Computed values

cesium bismuth bromide perovskite, valence-band holes / HSE06 with spin–orbit coupling / S (300 K, doping 1e+18 cm⁻³) 594 μV K⁻¹ / S (300 K, doping 1e+19 cm⁻³) 396 μV K⁻¹ / S (300 K, doping 1e+20 cm⁻³) 198 μV K⁻¹ / S (300 K, doping 1e+21 cm⁻³) 37 μV K⁻¹
Fe5Co3 (Pn-3m) / r²SCAN / cell volume per atom 11.4 Å3/atom
C26H36Cd2N2S6 (P-1) / r²SCAN+rVV10 / C 2p PDOS per atom integrated over occupied states 2.9 / centre of gravity of the occupied C 2p states with respect to the top of the valence band -5.95 eV / S 3p PDOS per atom integrated over occupied states 4.6 / centre of gravity of the occupied S 3p states with respect to the top of the valence band -2.38 eV
LiWSbO6 (Pbcn) / HSE06 / theoretical min. direct gap 4.23 eV / theoretical band gap with SOC 4.22 eV / theoretical minimum direct band gap with spin-orbit coupling 4.22 eV